Calculated properties

According to DFT (PBEsol), Co₇Pd in P-6m2, #187 has a net magnetic moment of 11.75 μB per formula unit.
At the DFT (PBEsol) level, CoRu₂Ni in P4/mmm, #123 (remark: doubtful; another spin order may be lower) shows a net magnetic moment of 1.13 μB per formula unit.
At the r2SCAN+rVV10 level, KLiY2Ge2S6 in P-1 shows a net magnetic moment of 0.00 μB per formula unit.
At the DFT (r2SCAN) level, Sr₇BeTa₃₂O₈₈ in P3, #143 shows a net magnetic moment of 0.00 μB per formula unit.
At the DFT (PBE) level, BaPtSi₃ in I4mm, #107 shows a net magnetic moment of 0.00 μB per formula unit.
According to optB88-vdW, Ti₂VSe₆ in C2/m, #12 (remark: other calculations of this phase find no net moment) has a net magnetic moment of 1.10 μB per formula unit.
According to hybrid DFT (HSE06), DySc₄ in I4/mmm, #139 (remark: another spin order may be lower) has a net magnetic moment of 9.68 μB per formula unit.
According to DFT (r2SCAN), La(CN)3 in P63/m has a net magnetic moment of 0.00 μB per formula unit.
At the DFT (r2SCAN) level, Sr6SnO8 in Fm-3m shows a net magnetic moment of 0.00 μB per formula unit.
At the DFT (r2SCAN) level, CeNi₄In in F-43m, #216 (remark: the magnetic order is undecided) shows a net magnetic moment of 0.35 μB per formula unit.
According to r2SCAN+rVV10, vaterite-type DyBO₃ in C2/c, #15 (remark: 4f moments left out) has a net magnetic moment of 0.00 μB per formula unit.
According to HSE06+D3, Li₂CuO₂ in Immm, #71 has a net magnetic moment of 0.00 μB per formula unit.